First-principles data

DFT-PBEsol run on B1 scandium arsenide finished: electronic density of states near the Fermi level (within about 0.4 eV) = 0.151 states/eV per atom, G_VRH = 57.06 GPa, VRH-averaged elastic modulus E = 142.2 GPa, C11 = 213.4 GPa, C12 = 33.29 GPa, C44 = 41.68 GPa
DFT (LDA) run on padmaite (PdBiSe) finished: electronic density of states near the Fermi level (within about 0.4 eV) = 0.402 states/eV per atom
DFT-PBEsol run on Sc2ZnCd (Fm-3m) finished: electronic density of states near the Fermi level (within about 0.4 eV) = 0.922 states/eV per atom, G_VRH = 39.91 GPa, VRH-averaged elastic modulus E = 102.6 GPa, maximum zone-centre vibrational frequency of the computational cell = 207.6 1/cm, mixing enthalpy with respect to Pm3̄m ScZn and Pm3̄m ScCd = 25.04 meV per atom, Poisson's ratio (Hill) = 0.286
DFT-PBE run on intermetallic Ag₃Pd (Pm3̄m, No. 221) finished: electronic density of states near the Fermi level (within about 0.4 eV) = 0.291 states/eV per atom, enthalpy of mixing ΔH_mix with respect to pure Fm3̄m silver and Fm3̄m palladium = -56.77 meV per atom
DFT-PBE run on hafnium niobium boride (Hf₃NbB₈) (P6/mmm, No. 191) finished: electronic density of states near the Fermi level (within about 0.4 eV) = 0.178 states/eV per atom, mixing enthalpy with respect to P6/mmm HfB₂ and P6/mmm NbB₂ = 0.258 meV per atom
r2SCAN+rVV10 run on intermetallic Ti₂MnOs (Fm3̄m, No. 225), Co_Mn, 1 in 8 finished: electronic density of states near the Fermi level (within about 0.4 eV) = 0.555 states/eV per atom, spin polarization around the Fermi energy = -52.78 %, maximum atom-resolved spin moment = 1.540 Bohr magnetons
DFT-PBEsol run on ruthenium cobalt nickel silicide (RuCo₂NiSi₈) (P4/mmm, No. 123), Zn_Co, 1 in 4 finished: electronic density of states near the Fermi level (within about 0.4 eV) = 0.287 states/eV per atom
DFT-PBE run on Hf2Zr2WC5 (R-3m), N substituting for C (next to 6 Zr), 20% N finished: electronic density of states near the Fermi level (within about 0.4 eV) = 0.258 states/eV per atom